Computed values

When ScIrCoIn [F-43m, cubic] is calculated with OFR2, the conventional cell volume is 248.5 Å³ and the number of atoms in the cell is 16. We ran GGA-PBEsol on Cd2ZnS3 [P6_3mc, hexagonal] and found that its cell volume is 273.7 Å³ and its number of formula units Z is 2.